Computed values

MgNbO<sub>3</sub> [Cmcm, no. 63] by PBEsol+DMFT => max. long-lived d moment (PM state) 0.130 μ_B, largest instantaneous d-shell magnetic moment 1.448 μ_B, quasiparticle mass enhancement 1.210
Pd3MgO6 [Cmmm] by PBEsol+DMFT => max. long-lived d moment (PM state) 0.000 μ_B
Hf<sub>8</sub>Co<sub>4</sub>SnSb<sub>3</sub> [Cm, no. 8] by PBEsol+DMFT => max. long-lived d moment (PM state) 0.131 μ_B, largest instantaneous d-shell magnetic moment 1.437 μ_B, quasiparticle mass enhancement 1.106
Pb<sub>2</sub>RuTaO<sub>6</sub> [P4/mmm, no. 123], P = 5 GPa by PBEsol+DMFT => max. long-lived d moment (PM state) 0.505 μ_B, largest instantaneous d-shell magnetic moment 1.344 μ_B, quasiparticle mass enhancement 1.746
FeB [Cmcm, no. 63], biaxially strained by +2.4% in the (001) plane, cell otherwise fixed by PBEsol+DMFT => max. long-lived d moment (PM state) 1.114 μ_B, largest instantaneous d-shell magnetic moment 1.995 μ_B, quasiparticle mass enhancement 3.017
FePdAs [P4/nmm, no. 129], lattice parameters set to FePdP values by PBEsol+DMFT => max. long-lived d moment (PM state) 0.887 μ_B, largest instantaneous d-shell magnetic moment 1.869 μ_B, quasiparticle mass enhancement 1.970
Ru4Zn2GaGe [P4/mmm] by PBEsol+DMFT => max. long-lived d moment (PM state) 0.218 μ_B, largest instantaneous d-shell magnetic moment 1.459 μ_B, quasiparticle mass enhancement 1.278
TiTaIr<sub>2</sub> [Pm, no. 6], lattice parameters set to ZrTaIr<sub>2</sub> values by PBEsol+DMFT => max. long-lived d moment (PM state) 0.096 μ_B, largest instantaneous d-shell magnetic moment 1.537 μ_B, quasiparticle mass enhancement 1.060
TiSiC2 [P-4m2], +2% uniaxial strain along [001], other dimensions held by PBEsol+DMFT => max. long-lived d moment (PM state) 0.043 μ_B, largest instantaneous d-shell magnetic moment 1.459 μ_B
NiIrSn<sub>8</sub> [C222, no. 21] by PBEsol+DMFT => max. long-lived d moment (PM state) 0.026 μ_B, largest instantaneous d-shell magnetic moment 0.967 μ_B, quasiparticle mass enhancement 1.032
Ti2Al2C3 [C2/m], on the lattice of Hf2Al2C3 by PBEsol+DMFT => max. long-lived d moment (PM state) 0.102 μ_B, largest instantaneous d-shell magnetic moment 1.513 μ_B, quasiparticle mass enhancement 1.105
AgTl<sub>2</sub>CrCl<sub>6</sub> [C2/m, no. 12], Cd substituting for Tl, sublattice concentration 1/8 by PBEsol+DMFT => max. long-lived d moment (PM state) 3.556 μ_B, largest instantaneous d-shell magnetic moment 3.679 μ_B
ZrRh<sub>3</sub>B [Pm-3m, no. 221], Au substituting for Rh, sublattice concentration 1/24 by PBEsol+DMFT => max. long-lived d moment (PM state) 0.049 μ_B, largest instantaneous d-shell magnetic moment 1.221 μ_B
Ru<sub>2</sub>CoNi<sub>2</sub>Al<sub>3</sub> [R3m, no. 160] by PBEsol+DMFT => max. long-lived d moment (PM state) 1.746 μ_B, largest instantaneous d-shell magnetic moment 1.954 μ_B
TiNb<sub>2</sub>CN<sub>2</sub> [Cm, no. 8] by PBEsol+DMFT => max. long-lived d moment (PM state) 0.162 μ_B, largest instantaneous d-shell magnetic moment 1.627 μ_B, quasiparticle mass enhancement 1.145
Pd3In [Pm-3m], Cu substituting for In, 25% Cu by PBEsol+DMFT => max. long-lived d moment (PM state) 0.041 μ_B, largest instantaneous d-shell magnetic moment 0.660 μ_B